crystal; space group; measured; method; CBM effective mass [m_0]
Y2Se2Te; #164; -; LDA; 0.38
Ca3GeO5; #215; -; HSE06; 0.42
GeS; #11; -; r2SCAN+rVV10; 0.21
SiSe; #74; -; r2SCAN+rVV10; 0.30
CdZnCu4Si2S4Se4; #1; -; AM05; 0.15
GaB2AlN3As; Pm; -; r2SCAN; 0.28
Rb6OSI2; Fm-3m; -; r2SCAN+rVV10; 0.36
C2H4P4; #9; -; rVV10; 0.88
Ba2ScNbO6; Amm2; -; WC; 1.03
SiO2; Ama2; SiO2 (amorphous): electron mass = 0.5 m_e (film, tunnelling effective mass, thermally grown thin oxide, Fowler-Nordheim tunnelling); r2SCAN; 0.56
CaZn7O8; P3m1; -; PBEsol; 0.18
ordered Sr0.8Ba0.2Te; #139; -; WC; 0.37